Computed values

LaScPd2Bi2 (R3m, no. 160) / DFT-PBEsol / total magnetization per formula unit 0.00 μ_B
SrCaRu2O6 (P4/mmm, no. 123) / LDA (VWN) (remark: another spin order may be lower) / total magnetization per formula unit 2.68 μ_B